ZrTiCuAu$_3$ (space group No. 44) was studied in r²SCAN, where its magnetic moment per atom equals 0.16 μ_B/atom.
Within SCAN, Au3Cu5 (space group Cmmm) (remark: doubtful: it includes the strain energy of another functional's geometry) is found to have a formation energy from the elements of -0.09 eV per atom.